We ran r²SCAN on Ti₄CoCu (P4/mmm) (on the lattice of Ti4CoAg) and found that its density of states N(E) averaged over approximately EF ± 0.2 eV is 0.713 states/eV per atom, its electron spin polarization in an energy window around EF is 6.43 % and its maximum spin magnetic moment on a single atom is 1.301 μ_B.
When Ca on Sc's site in CaAgScS3 (P21/m) (in the growth that favours it most) is calculated with r2SCAN with HSE06 band edges, the E_form at the VBM (q = 0) is 0.79 eV and the E_form at the VBM (q = -1) is 0.81 eV.
We ran r2SCAN+rVV10 with HSE06 band edges on Se on Zn's site in MgZnSe2 (I-42d) (remark: further charges may be stable) and found that its zero-phonon line for hole capture in charge state -2 is 2.04 eV, its Franck-Condon shift dFC for capture of a hole by a center of charge -2 is 0.51 eV, its mean phonon energy of the q → q + 1 hole-capture transition with q = -2 is 19 meV, its lower limit of the Huang-Rhys parameter for hole capture at q = -2 is 26.6, its classical hole capture barrier (q = -2) is 1.14 eV and its emission peak energy for radiative hole capture in charge state -2 is 1.53 eV.
We ran r²SCAN on PtAs2 (Pa-3) (elements: metals) and found that its E_form of the lowest-energy stoichiometric antisite pair is 4.41 eV.
We ran r2SCAN + SOC on holes in Cs2HgPdCl6 (I4/mmm) (remark: The undoped crystal's own electrons and holes change the coefficient by 10 μV/K or more up to 10¹⁸ per cm³ at 900 K, and the second set's often at heavier doping and lower temperature too. Those values hang on the gap, and on giving electrons and holes the same relaxation time. r2SCAN usually makes a gap too narrow. HSE06 gives these bands a gap of 2.15 eV) and found that its peak τ-scaled power factor σS²/τ at 300 K under the constraint abs(S) ≥ 100 μV K⁻¹ is 12 ×10¹⁰ W/(m K² s).
We ran optB86b-vdW on In₂Mg (C2/m) and found that its calculated band gap is 0.00 eV.
When Sc₃HfO₆ (P2₁/m) is calculated with r²SCAN, the bulk modulus B0 is 203 GPa.
When La₃Pd₂Zn₄ (C2/m) is calculated with r²SCAN, the ⟨q_Bader⟩(La) is 1.44 e, the ⟨q_Bader⟩(Pd) is -1.22 e and the ⟨q_Bader⟩(Zn) is -0.47 e.
When Cu3Mn (R-3m) is calculated with vdW-DF-C09 (remark: not the ground state), the net spin moment is 0.93 μB per atom.
We ran HSE on OsAs₁₂O₂₀ (I23) and found that its calculated minimum direct band gap is 1.90 eV.
We ran r2SCAN+U and HSE06 on TaVO₄ (C2/m) and found that its wavenumber of the most intense infrared band is 481 cm⁻¹, its highest infrared intensity among the vibrational modes is 2022 km/mol, its total infrared intensity is 8066 km/mol and its highest polar LO phonon frequency is 993 cm⁻¹.
We ran r2SCAN + SOC on K₂CaCdP₂ (Ibam) and found that its hole-band spin splitting is 0.00 meV, its valence-band spin-splitting coefficient α is 0.00 eV Å, its spin-orbit-induced spin splitting in the conduction band is 0.00 meV and its CB spin-splitting coefficient α is 0.00 eV Å.
We ran GGA-PBEsol on BiPO4 (I41/a) and found that its heat of formation is -2.00 eV atom⁻¹. In the lab, BiPO4 (monoclinic, P21/c) shows a formation enthalpy of -1173 kJ/mol.
We ran GGA-PBEsol on HfZn3AlGa2 (P1) and found that its heat of formation is -0.18 eV atom⁻¹.
We ran r2SCAN + SOC on AuSnAs (C2) (remark: The undoped crystal's own electrons and holes change the coefficient by 10 μV/K or more up to 10¹⁹ per cm³ at 300 K, up to 10²⁰ at 600 K and up to 10²⁰ at 900 K, and the second set's often at heavier doping and lower temperature too. Those values, of which some even have their sign reversed, hang on the gap, and on giving electrons and holes the same relaxation time. r2SCAN usually makes a gap too narrow. HSE06 gives these bands a gap of 0.14 eV) and found that its undoped electrical conductivity over relaxation time along the best-conducting direction at 300 K is 1.6 ×10¹⁸ per Ω m s, its undoped electrical conductivity over relaxation time along the best-conducting direction at 600 K is 7.5 ×10¹⁸ per Ω m s, its undoped electrical conductivity over relaxation time along the best-conducting direction at 900 K is 18 ×10¹⁸ per Ω m s, its undoped σ/τ along the second-best conducting axis at 300 K is 0.92 ×10¹⁸ per Ω m s, its undoped σ/τ along the second-best conducting axis at 600 K is 4.5 ×10¹⁸ per Ω m s and its undoped σ/τ along the second-best conducting axis at 900 K is 11 ×10¹⁸ per Ω m s.
We ran r2SCAN + SOC on n-type carriers in YPSe₃S (P-1) and found that its maximum PF/τ at 300 K is 7.9 ×10¹⁰ W/(m K² s), its maximum PF/τ at 600 K is 18 ×10¹⁰ W/(m K² s) and its maximum PF/τ at 900 K is 28 ×10¹⁰ W/(m K² s).
When AgGaCr₄S₈ (F-43m) is calculated with r²SCAN, the electron effective mass is 0.49 m_0.
We ran r²SCAN on Ca3Cu4Zn4 (I-43m) and found that its ρ(300 K) is 24.0 μΩ cm.
When Ra2US6 (P42/nmc) is calculated with r2SCAN+rVV10, the hole effective mass mh* in the (001) plane is 2.1 m_0.
We ran HSE on a neutral Mg-on-In antisite in Mg3In (P63/mmc) (24-atom cell, In-rich) (remark: doubtful: it includes the strain energy of another functional's geometry) and found that its E_form is 0.61 eV.
We ran r2SCAN+U on CeGaSn₂Cl₈ (P-1) and found that its volume per atom is 31.5 Å3/atom.
When Ca₂Pd₄PAs₃ (P-4m2) is calculated with GGA-PBEsol, the density of states N(E) averaged over approximately EF ± 0.4 eV is 0.452 states/eV per atom.
When tetragonal SrHBr(001) on a hexagonal MoSe₂(0001) substrate is calculated with r2SCAN+rVV10 with HSE06 band edges, the hole barrier from the film into the substrate is -1.60 eV and the electron barrier from the substrate into the film is 1.77 eV.
We ran GGA-PBEsol on LaCu₂BiO₂Se₂ (P4mm) and found that its elastic constant C33 is 100.5 GPa, its elastic constant C44 is 25.56 GPa, its Poisson's ratio νH in the Hill approximation is 0.328, its isotropic aggregate VP is 4.016 km/s, its vt (polycrystal) is 2.032 km/s and its ΘD (elastic) is 263.1 K.